Formula	Symmetry	Theory	Unit cell volume (Z = 2) [Å³]
GeCSi6	Cmm2, no. 35	PET-MAD-S 1.6 (machine-learned potential)	300.5